r²SCAN predicts that Ba3InGa4 (C2/m) has an orbital-resolved DOS at EF for Ba 5d (eV⁻¹ per Ba atom) of 0.50, an orbital-resolved DOS at EF for In 5s (eV⁻¹ per In atom) of 0.068, an orbital-resolved DOS at EF for In 5p (eV⁻¹ per In atom) of 0.62, an orbital-resolved DOS at EF for Ga 4s (eV⁻¹ per Ga atom) of 0.036 and an orbital-resolved DOS at EF for Ga 4p (eV⁻¹ per Ga atom) of 0.40. r²SCAN gives Ca₂Pd₃AuIn₂ (#156) a small-sphere absorption in water over the 400–700 nm range of 33 μm²/μm³ and a small-sphere absorption in water over the 700–1350 nm range of 4.3 μm²/μm³. r²SCAN gives Sr3Zn4Al2 (C2/m) a bulk elastic modulus of 39 GPa. r²SCAN+U gives MgInCrO₄ (#91) (temp. 600 K) a phononic part of the thermal conductivity for heat flow along the crystallographic a axis of 9.3 W m-1 K-1, a lattice thermal conductivity along the b axis of 9.3 W m-1 K-1 and a lattice thermal conductivity along [001] of 10 W m-1 K-1.